Calculated properties

crystal, space group, method, cell volume [Å³], number of formula units Z
MoMnNd2O6, P21/c, r²SCAN+U, 258.4, 2